Simulation summary

At the r²SCAN level, interstitial H in CoP3 in Im-3 (remark: in a cell of 16 atoms) shows an interstitial hydrogen binding energy of -0.96 eV and a relaxation volume of one H interstitial of 4.2 Å^3.
At the r²SCAN level, the H interstitial (Hᵢ) in Ti₂Os₃Si in No. 164 (remark: may include the filling of a band) shows an interstitial hydrogen binding energy of -1.15 eV.
At the r²SCAN level, the H interstitial (Hᵢ) in Ni₇PdSi₈ in No. 2 shows an interstitial hydrogen binding energy of -1.03 eV, a relaxation volume of one H interstitial of 3.1 Å^3 and a net cell magnetic moment change ΔM for one added H atom of 0.00 μ_B.
According to r2SCAN+rVV10, the H interstitial (Hᵢ) in BiIn₃Te₂ in No. 139 has an interstitial hydrogen binding energy of -0.85 eV, a relaxation volume of one H interstitial of 10.7 Å^3 and a net cell magnetic moment change ΔM for one added H atom of 0.00 μ_B.
According to r²SCAN, the H interstitial (Hᵢ) in Hf₅ZrN₅ in No. 12 has an interstitial hydrogen binding energy of 0.32 eV, a relaxation volume of one H interstitial of -0.1 Å^3 and a net cell magnetic moment change ΔM for one added H atom of 0.00 μ_B.